compound	symmetry	method	remark	result
SrCaZr$_{2}$O$_{6}$	Imm2, #44	r2SCAN meta-GGA	-	cell volume 270.1 Å³; number of formula units Z 2; volume per atom 13.51 Å³
KGaSnSe$_{4}$	I222, #23	rev-vdW-DF2	-	cell volume (Z = 2) 430.6 Å³
Zr3B2	P4/mbm	OFR2	-	cell volume 149.7 Å³; number of atoms in the cell 10
NiMn2Te4	Fd-3m	r2SCAN meta-GGA	-	cell volume 1403 Å³; number of atoms in the cell 56; volume per atom 25.05 Å³
Cs2CdSnTe4	I-42m	PET-MAD-S 1.6+D3(BJ) (machine-learned potential)	-	cell volume 620.4 Å³; number of formula units Z 2; volume per atom 38.77 Å³
PbCdSSe	P-6m2, #187	PBEsol+D3(BJ)	-	cell volume (8 atoms) 243.9 Å³
CoCu$_{2}$Al$_{4}$	R-3m, #166	HSE06 hybrid DFT	doubtful	cell volume (hexagonal axes) 291.4 Å³; number of formula units Z 3
tungsten diphosphide (WP$_{2}$)	P-6m2, #187	PET-OMat-S (machine-learned potential)	-	cell volume (3 atoms) 50.44 Å³
V$_{4}$Ru$_{6}$ZnIn	I4/mmm, #139	DFT (PBEsol)	-	cell volume 328.5 Å³; number of formula units Z 2
La2Ga3C	Imm2	MS0	-	cell volume (Z = 2) 244.1 Å³; volume per atom 20.34 Å³
Zn$_{2}$SnSe$_{3}$S	Cm, #8	HSE06 hybrid DFT	-	cell volume (14 atoms) 356.2 Å³
Ti4ZnC2Sb	P-6m2	r2SCAN meta-GGA	-	cell volume 114.4 Å³; number of atoms in the cell 8